Computed values

According to DFT-r2SCAN, tetragonal MoCu$_6$Al [P4/mmm] has a unit-cell volume of 99.99 Å³ and a number of atoms in the cell of 8.
At the DFT-PBEsol level, orthorhombic InGeBi [Pnma] shows a unit-cell volume of 301.9 Å³, a number of formula units Z of 4 and a volume per atom of 25.15 Å³.
According to DFT-r2SCAN, SrAu2GaSn [I-4m2] has a unit-cell volume (10 atoms) of 234.9 Å³.
At the DFT-r2SCAN level, orthorhombic RuW$_2$MoC$_4$ [Pmm2] shows a unit-cell volume of 81.75 Å³, a number of atoms in the cell of 8 and a volume per atom of 10.22 Å³.
According to rVV10, triclinic C$_3$H$_7$PO$_2$ [P$\bar{1}$] has a unit-cell volume of 262.1 Å³, a number of formula units Z of 2 and a volume per atom of 10.08 Å³.
According to r2SCAN+rVV10, tetragonal BaCaSb [I4/mmm] has a unit-cell volume (12 atoms) of 446.6 Å³.
According to SevenNet-l3i5 (machine-learned potential), Li2CuGaF6 [C2/m] has a unit-cell volume of 241.9 Å³, a number of atoms in the cell of 20 and a volume per atom of 12.09 Å³.
According to r2SCAN+rVV10, trigonal InPbS$_3$ [P$\bar{3}$1m] has a unit-cell volume of 277.0 Å³ and a number of atoms in the cell of 10.
At the DFT-r2SCAN level, NaHSeO4 [P21/c] shows a unit-cell volume (28 atoms) of 358.2 Å³.
According to GFN1-xTB (tight binding), trigonal W$_2$ZrMoS$_8$ [P3m1] (remark: doubtful: it relaxed to a cell whose proportions differ from the given one's by over 8%) has a unit-cell volume of 218.2 Å³, a number of atoms in the cell of 12 and a volume per atom of 18.18 Å³.
According to rVV10, monoclinic ordered Sn$_{0.5}$Ge$_{0.5}$O [Cm] has a unit-cell volume of 272.9 Å³ and a number of atoms in the cell of 16.
According to GFN1-xTB (tight binding), orthorhombic ZrSi$_3$C$_4$ [Amm2] has a unit-cell volume (16 atoms) of 199.4 Å³.
According to DFT-HSE06, monoclinic Mg$_5$NbO$_6$ [C2/m] has a unit-cell volume (24 atoms) of 235.0 Å³.
According to DFT-r2SCAN, PdAgZn3 [P21/m] has a unit-cell volume of 145.2 Å³ and a number of atoms in the cell of 10.
According to r2SCAN+rVV10, monoclinic Os$_2$GaAl$_3$ [C2] has a unit-cell volume of 165.5 Å³ and a number of formula units Z of 2.
At the r2SCAN+D4 level, tetragonal ordered BiOBr$_{0.5}$Cl$_{0.5}$ [P4mm] shows a unit-cell volume of 119.6 Å³ and a number of atoms in the cell of 6.
According to DFT (LDA), monoclinic HfCl$_2$Br$_2$ [P2/c] has a unit-cell volume (10 atoms) of 268.2 Å³ and a volume per atom of 26.82 Å³.
At the r2SCAN+rVV10 level, monoclinic Y$_6$GaSe$_2$S$_3$ [C2/m] shows a unit-cell volume (Z = 2) of 544.3 Å³ and a volume per atom of 22.68 Å³.
At the DFT-PBEsol level, orthorhombic YLu$_2$Sc$_3$Pd$_6$ [Immm] shows a unit-cell volume of 448.8 Å³ and a number of atoms in the cell of 24.
According to WC, trigonal Ga$_5$AlP$_4$As$_2$ [P3m1] has a unit-cell volume (Z = 1) of 259.0 Å³ and a volume per atom of 21.58 Å³.
At the DFT-PBEsol level, Au4Cu3 [I4/mmm] shows a unit-cell volume of 204.3 Å³, a number of formula units Z of 2 and a volume per atom of 14.59 Å³.
According to PBE+D3(BJ), hexagonal AlPNAs [P$\bar{6}$m2] has a unit-cell volume of 64.82 Å³ and a number of atoms in the cell of 4.
At the PET-OMat-S (machine-learned potential) level, orthorhombic Ti$_2$VIr$_2$CoAl$_2$ [I222] shows a unit-cell volume (Z = 4) of 450.2 Å³ and a volume per atom of 14.07 Å³.
According to r2SCAN+rVV10, rhombohedral Pb$_3$Zn$_2$S$_4$ [R$\bar{3}$m] has a unit-cell volume (hexagonal axes, 27 atoms) of 639.9 Å³.
According to DFT-r2SCAN, tetragonal Ti$_4$TaRh$_5$ [P4/mmm] has a unit-cell volume of 149.0 Å³, a number of formula units Z of 1 and a volume per atom of 14.90 Å³.
At the DFT-PBE level, antifluorite Li$_2$Te [Fm$\bar{3}$m] shows a unit-cell volume (Z = 4) of 276.5 Å³.
According to DFT (LDA), rhombohedral ordered SnS$_{0.5}$Se$_{0.5}$ [R$\bar{3}$m] has a unit-cell volume (hexagonal axes, 12 atoms) of 292.8 Å³.
At the DFT-r2SCAN level, rhombohedral Ti$_{12}$Pt$_2$C$_6$N$_5$ [R$\bar{3}$m] shows a unit-cell volume (hexagonal axes, Z = 3) of 792.0 Å³.
According to DFT-PBEsol, monoclinic Ir$_5$NiGe$_4$ [Pm] has a unit-cell volume of 154.5 Å³ and a number of formula units Z of 1.
At the r2SCAN+rVV10 level, monoclinic C$_6$H$_3$Cl$_3$ [C2/c] shows a unit-cell volume of 682.5 Å³ and a number of atoms in the cell of 48.
According to DFT-PBEsol, orthorhombic Ba$_3$PbMg$_2$F$_{12}$ [Amm2] has a unit-cell volume of 522.6 Å³ and a number of atoms in the cell of 36.
According to DFT-PBE, hexagonal CaMn$_3$Fe$_3$GeP$_3$ [P$\bar{6}$m2] has a unit-cell volume (11 atoms) of 143.6 Å³.